Simulation summary

We ran r2SCAN on LaHSe (#194) and found that its unit cell volume is 118.9 Å³ and its number of atoms in the cell is 6.

We ran SevenNet-l3i5 (machine-learned potential) on beta-lithium aluminide (#227) and found that its conventional cell volume is 256.1 Å³, its number of atoms in the cell is 16 and its volume per atom is 16.00 Å³.

We ran optPBE-vdW on TiRh3 (Pm-3m) and found that its unit cell volume (4 atoms) is 57.38 Å³.

We ran PBEsol on LaSmBiO2 (#123) and found that its unit cell volume (Z = 2) is 223.3 Å³.